C6H8B2O4 [P-1] was studied in HSE06 hybrid DFT, where its computed band gap equals 4.00 eV.